DFT results

[hybrid DFT (HSE06)] CaSnS2 (P4/mmm, No. 123): cell volume (Z = 1) = 95.67 Å³, volume per atom = 23.92 Å³
[DFT (LDA)] AgLa2C3O9F (P-6m2, No. 187): unit-cell volume = 187.7 Å³, number of atoms in the cell = 16
[DFT (r2SCAN)] TmZnIn (P6_3/mmc, No. 194): cell volume (Z = 2) = 135.2 Å³
[DFT (r2SCAN)] In3Ga3As2Sb4 (C222): unit cell volume (Z = 2) = 574.4 Å³
[DFT (r2SCAN)] Ag2TaNbO6 (P4/mmm, No. 123): unit cell volume = 124.2 Å³, number of formula units Z = 1, volume per atom = 12.42 Å³
[r2SCAN+U] MnTaO3F (P21): cell volume V = 146.9 Å³, number of formula units Z = 2
[DFT (r2SCAN)] Au10In3 (P6_3/m, No. 176): cell volume V = 475.0 Å³, number of formula units Z = 2
[DFT (r2SCAN)] Sr2Cd2SbAsF2 (Pmma): cell volume V (16 atoms) = 360.5 Å³
[MS-PBEl] FeTi2Ga2 (P4/mbm): unit cell volume (Z = 2) = 151.7 Å³, volume per atom = 15.17 Å³
[DFT (r2SCAN)] K2Ti2S5 (C2/c, No. 15): unit-cell volume (36 atoms) = 874.4 Å³
[MACE-MPA-0 (machine-learned potential)] Ni3Zn3In2 (Pmm2, No. 25): conventional cell volume (Z = 1) = 117.6 Å³
[DFT (LDA)] NbMoIr2Al4 (P-4m2, No. 115): volume of the unit cell = 117.7 Å³, number of formula units Z = 1
[DFT (r2SCAN)] Ca2NiSn2 (C2/m, No. 12): volume of the unit cell = 492.0 Å³, number of formula units Z = 4
[PET-OMAD-S (machine-learned potential)] Ga4As3P (P-43m, No. 215): unit-cell volume = 176.2 Å³, number of formula units Z = 1
[DFT-PBEsol] Hf3ZnCd2Ga6 (C2/m, No. 12): unit-cell volume (24 atoms) = 409.1 Å³
[DFT (r2SCAN)] Mg4NiIrIn2 (P-6m2, No. 187): unit cell volume = 151.1 Å³, number of formula units Z = 1
[GFN1-xTB (tight binding)] In2GaAlN4 (Cm, No. 8): volume of the unit cell = 236.7 Å³, number of formula units Z = 2, volume per atom = 14.79 Å³
[GFN1-xTB (tight binding)] Ge2Si (P3m1, No. 156): unit cell volume (Z = 4) = 282.0 Å³
[DFT (r2SCAN)] Ca3Sc4O8 (Cmcm, No. 63): unit cell volume (Z = 4) = 729.6 Å³
[PET-OMAD-S (machine-learned potential)] TiCu2Zn (Fm-3m, No. 225): unit cell volume (Z = 4) = 205.7 Å³, volume per atom = 12.85 Å³
[DFT-PBEsol] Sr2LaTaO6 (P4/mmm, No. 123): unit cell volume = 158.7 Å³, number of formula units Z = 1, volume per atom = 15.87 Å³
[r2SCAN+rVV10] K2MgZnAs2 (Ibam, No. 72): cell volume V = 598.8 Å³, number of formula units Z = 4, volume per atom = 24.95 Å³
[DFT (r2SCAN)] LiCu5P2S8 (Pm, No. 6): conventional cell volume = 279.7 Å³, number of formula units Z = 1
[PET-OMat-S (machine-learned potential)] V6Ni3Pt (Amm2, No. 38): volume of the unit cell = 254.0 Å³, number of atoms in the cell = 20